Computed values

compound  space group  case  theory  remark  result
Ag2ZnSnS4  I-42m  -  r2SCAN+D3(BJ)+SOC  -  ΔHf -0.52 eV/atom
B20 RuGe (111) surface  -  terminated by 3 Ru, with 3 Ge beneath, from the bulk band edges  HSE06  -  surface IP 4.62 eV
NaHf2Te4  P2/m  -  r2SCAN+rVV10  -  visible light transmittance of a 10 nm film 62 %; hyperbolic bandwidth 0.56 eV; ⟨ε2^inter⟩ (800–2500 nm) 3.4
hexagonal Am2AtBr3  No. 186  -  r2SCAN+rVV10  -  magnitude of the Am spin magnetic moment with spin-orbit coupling 6.45 μB; total ms (with SOC) 13.74 μB per formula unit
Pnma PtSi(100) on F-43m BeS(111)A, fit 2  -  -  r2SCAN+rVV10  this method failed a lab check: work of separation  work of interfacial separation 1.43 J/m²
cubic Co3PtN  No. 221  -  r²SCAN  -  total magnetic moment per atom 1.12 μ_B/atom
cubic K2LaPuO6  No. 225  -  r²SCAN  -  ΔHf -2.69 eV/atom
RbNaAt2  R-3m  -  r2SCAN shifted to the HSE06 gap + SOC  -  refractive index perpendicular to the c axis at 589 nm 2.01; index of refraction for c-polarized light (589 nm) 2.02
rhombohedral Ag2Cd3P10  No. 160  Cd vacancy (VCd), at the allowed chemical potentials that minimize its formation energy  r2SCAN with HSE06 band edges  further charges may be stable  defect formation energy at the valence band maximum (q = 0) 1.53 eV; defect formation energy at the valence band maximum (q = -1) 2.42 eV; defect formation energy at the valence band maximum (q = -2) 3.26 eV
orthorhombic Sc2ZnN  No. 63  -  r²SCAN  -  C44 94.0 GPa; C55 92.8 GPa; C66 11.6 GPa
rhombohedral AlCrV2O6  No. 146  -  r2SCAN+U  -  electron effective mass m* 4.00 mₑ
PtS  P42/m  -1.5% uniaxial strain along [110]  GGA-PBEsol  -  strain energy Es 1.691 meV per atom; uniaxial stress (+ tensile, − compressive) -2.126 GPa
rhombohedral Ca4Au3Sn  No. 166  -  r²SCAN  -  ⟨ε2^inter⟩ (800–2500 nm) 34
inverse spinel NiFe2O4  No. 74  -  r2SCAN+U  -  Fe–O nearest-neighbor distance 1.88 Å; Ni–O nearest-neighbor distance 2.06 Å
monoclinic MgMnV4O12  No. 5  -  r2SCAN+U  -  shear modulus 19.2 GPa; Young's modulus E 50.6 GPa; Poisson ratio 0.32; crystallographic density Dx 3.25 g/cm^3; bulk modulus 42.1 GPa; universal elastic anisotropy index 1.5
Mn3PtN antiperovskite  -  -  PBEsol+DMFT  not the ground state  maximum dynamically screened moment of a d shell in the paramagnetic state 3.557 μB; instantaneous d-shell moment (maximum over sites) 3.731 μB
L10 MnPd  -  dilute Cu impurity  r²SCAN  it replaces Mn; with a chemical potential of -0.74 eV for the replaced atom  dissolution energy from the elemental solute -0.36 eV
orthorhombic Pb3O2(OH)Cl  No. 26  -  r2SCAN+rVV10  -  shear modulus 14.1 GPa; Young's modulus E 37.0 GPa; Poisson ratio 0.31; crystallographic density Dx 7.82 g/cm^3; bulk modulus 32.3 GPa; universal elastic anisotropy index 1.7
monoclinic Gd(NO3)(OH)2  No. 4  -  r2SCAN+rVV10  -  average volume of gadolinium atoms by Bader partitioning 13.9 Å³; average volume of nitrogen atoms by Bader partitioning 5.2 Å³; average volume of hydrogen atoms by Bader partitioning 2.1 Å³; average volume of oxygen atoms by Bader partitioning 13.0 Å³
tetragonal CdBi2  No. 98  Ag atom occupying a Cd lattice site (AgCd), sublattice concentration 1/8  r²SCAN  -  energy of substitution 0.81 eV
Zr18.18Al18.18O63.64 glass  -  Li at an interstitial site (Li(i)), averaged over sites, EF = E_VBM, μ_Li from bcc Li  r²SCAN  the same calculation in HSE06 failed its lab check; a learned potential made the glass  formation energy for q = +1 -3.81 eV; formation energy for q = 0 -0.12 eV
tetragonal Ca4AsSbO  No. 107  -0.8% isotropic strain within the (100) plane  LDA  without LO-TO splitting  highest Γ-point phonon frequency 426 cm⁻¹
orthorhombic Pt4AgTiCu4  No. 47  -  CHGNet 0.3.0 (machine-learned potential)  -  minimum optical phonon frequency ω_min at the Γ point (imaginary modes negative) 24.19 cm⁻¹
orthorhombic BaAuSn2As  No. 63  -  r2SCAN+rVV10  -  EFG Vzz (Ba) 12.4 ×10²¹ V/m²; electric field gradient asymmetry η at the barium nucleus 0.54; magnitude of the Ba quadrupole coupling constant 70.5 MHz; highest nuclear quadrupole resonance frequency of barium 36.9 MHz; EFG Vzz (Sn) 6.02 ×10²¹ V/m²; electric field gradient asymmetry η at the tin nucleus 0.28